Calculated properties

PBEsol gives tetragonal Ir2ZnGa (#123) a density of electronic states g(E) within roughly 0.2 eV on either side of the Fermi level of 0.218 states/eV per atom, a Hill-averaged shear modulus GH of 106.4 GPa, a Young's modulus (Voigt–Reuss–Hill average) of 278.7 GPa, a C11 of 365.9 GPa, a C12 of 185.9 GPa and a C13 of 185.1 GPa.
r²SCAN+rVV10 predicts that trigonal Cs2TlSb2Cl9 (#164) has a zz component of the Sb electric-field-gradient tensor in its principal axis system of -4.47 ×10²¹ V/m², an asymmetry parameter η of the Sb EFG tensor of 0.00, an absolute value of eQV_zz/h at the antimony nucleus of 58.7 MHz and a highest Sb NQR frequency of 17.6 MHz.
r²SCAN+rVV10 predicts that C6H4O2NI (P21) has an electron effective mass m* of 3.50 m0.
r²SCAN predicts that the (10-11) surface of BaLaZn2Ge2 (P-3m1) (ending in Zn over Ge) has an E_vac − EF of 3.2 eV.
r²SCAN+rVV10 gives monoclinic C19H6F6O6 (#4) a minimum C–H interatomic distance of 1.08 angstrom, a minimum C–O interatomic distance of 1.19 angstrom, a minimum C–F interatomic distance of 1.34 angstrom and a dNN(C–C) of 1.37 angstrom.
HSE06+BSE gives triclinic C4H8N10O8 (#2) (ε_biax = +0.8% in the (010) plane) a binding energy of the lowest zero-momentum exciton of 2.191 eV and a lowest bright exciton energy of 2.179 eV.
r²SCAN+rVV10 gives the Mössbauer signal from 119Sn nuclei in rhombohedral ordered Sn0.75Ge0.25Te (#160) a tin isomer shift referenced to SnO2 or CaSnO3 of 3.46 mm/s, a Sn quadrupole splitting of 0.08 mm/s, a zz component of the Sn electric-field-gradient tensor in its principal axis system of -0.96 ×10²¹ V/m² and an asymmetry parameter η of the Sn EFG tensor of 0.42.
r²SCAN gives Sr2Pd4Zn3In (P-4m2) a minimum Pd–Zn interatomic distance of 2.54 angstrom, a minimum Pd–In interatomic distance of 2.67 angstrom and a minimum Sr–Zn interatomic distance of 3.32 angstrom.
r²SCAN+rVV10 gives trigonal Li2UCl6 (#163) an E_hull of 27 meV/atom, a cohesive energy of 4.05 eV per atom, a mass density of 3.58 g/cc and a formation energy with SOC of -2.137 eV per atom.
r²SCAN predicts that trigonal NbMo3Se6Te2 (#156) (4 GPa) has a calculated bandgap of 0.0 eV.
DD-RSH-CAM gives interstitial B in PKU-5 (Al4B6O15) (remark: further charges may be stable) a trap level Et − Ev (+3/+1) of 4.23 eV, a trap depth Ec − Et (+3/+1) of 6.20 eV, a trap level Et − Ev (0/-1) of 6.91 eV and a trap depth Ec − Et (0/-1) of 3.52 eV.
r²SCAN gives monoclinic KY(CO3)2 (#15) a bulk modulus B of 62 GPa.
PET-OMat-S (machine-learned potential) gives cubic TiNiPtAl (#216) an E_f of -0.8 eV per atom.
r²SCAN gives the (010) orthorhombic ScGe3 surface (#63) (2 Ge termination above Sc) a direction-averaged surface stress (tensile positive) of 1.7 N/m.
r²SCAN+D3(BJ) gives monoclinic Sn3S5Te (#8) (same cell size and shape as W3S5Te) a density of electronic states g(E) within roughly 0.2 eV on either side of the Fermi level of 0.319 states/eV per atom.
r²SCAN gives orthorhombic Cs2CuAuF8 (#71) an E_hull of 26 meV/atom, a cohesive energy of 3.37 eV per atom, a mass density of 5.25 g/cc and a formation energy with SOC of -2.072 eV per atom.
r²SCAN predicts that Sr2CuAl2 (Immm) has a DOS at the Fermi level of 0.60 per eV per atom.
r²SCAN predicts that monoclinic V2Ni8Ge (#12) has an imaginary part of the interband dielectric function at 3 eV of 18 and an imaginary part of the interband dielectric function at 5 eV of 7.3.
MACE-MPA-0 (machine-learned potential) predicts that orthorhombic SrLiCuO2 (#74) (superlattice, 1/1 stacking) has a mean atomic volume of 14 Å^3/atom.
r²SCAN gives KVO3 (Pbcm) an E_f of -2.5 eV per atom. In experiments on it, the formation enthalpy is -1170 kJ/mol (orthorhombic).
r²SCAN predicts that monoclinic Sc4N2S3 (#12) (calculated at 300 K) has a wavenumber below which vibrational modes carry 50% of the heat current of 88 1/cm and a wavenumber below which vibrational modes carry 90% of the heat current of 223 1/cm.
r²SCAN with HSE06 band edges gives an O substitutional on F (O_F) in parascandolaite (KMgF3) (at the chemical potential limit most favorable to the defect) a formation energy at the VBM for charge state 0 of 1.57 eV and a formation energy at the VBM for charge state -1 of 6.55 eV.
r²SCAN gives tetragonal IrPdGa2 (#123) (remark: metallic, and in good metals electrons carry most of the heat) a Pugh's ratio B/G of 3.49, a speed of longitudinal sound waves of 4.54 km/s, a shear-wave speed cs of 2.07 km/s, a vm of 2.33 km/s, a θD of 286 K and a minimum lattice thermal conductivity κ_min of 0.82 W/m-K.
r²SCAN + SOC gives Ba6Hf5S16 (I4/mmm) (remark: The undoped crystal's own electrons and holes change the coefficient by 10 μV/K or more up to 10¹⁹ per cm³ at 900 K, and the second set's often at heavier doping and lower temperature too. Those values, of which some even have their sign reversed, hang on the gap, and on giving electrons and holes the same relaxation time. r2SCAN usually makes a gap too narrow. HSE06 gives these bands a gap of 1.32 eV) an intrinsic conductivity per unit relaxation time (σ/τ) at T = 600 K of 0.0025 ×10¹⁸ per Ω m s and an intrinsic conductivity per unit relaxation time (σ/τ) at T = 900 K of 0.065 ×10¹⁸ per Ω m s.
HSE06 predicts that the (101) tetragonal TlGaTe2 surface (#140) (Te termination above TlGa, from the bulk band edges) has a surface ionization potential (IP) of 4.9 eV.
r²SCAN+rVV10 gives monoclinic Ac4N2Se2S (#12) a zz component of the N electric-field-gradient tensor in its principal axis system of -1.56 ×10²¹ V/m², an asymmetry parameter η of the N EFG tensor of 0.70, an absolute value of eQV_zz/h at the nitrogen nucleus of 0.772 MHz, a highest N NQR frequency of 0.714 MHz, a zz component of the Se electric-field-gradient tensor in its principal axis system of -1.66 ×10²¹ V/m² and an asymmetry parameter η of the Se EFG tensor of 0.57.
r²SCAN gives NaLaPt2O6 (R3) a mass density of 8.06 g/cc and an energy relative to the most stable decomposition products of 93 meV/atom.
LDA predicts that the (100) tetragonal ordered Cd0.5Hg0.5S surface (#115) (film thickness 18.6 Å) has a surface ionization potential (IP) of 5.7 eV.
HSE06 gives C18H14N2O4Zn (C2/c) a calculated bandgap of 4.7 eV.
r²SCAN predicts that PuZrN2Te (P21/m) has an on-site magnetic moment m_Pu of 3.67 μB and an on-site magnetic moment m_Te of -0.08 μB.
r²SCAN+rVV10 predicts that monoclinic VSe2 (#12) has a partial DOS of V 3d states at EF per eV and V atom of 0.93 and a partial DOS of Se 4p states at EF per eV and Se atom of 0.18.
HSE06 gives a N substitutional on O (N_O) (site 1 of 4) in orthorhombic MgW2O6 (#31) (1 out of 24) a density of electronic states g(E) within roughly 0.4 eV on either side of the Fermi level of 0.247 states/eV per atom.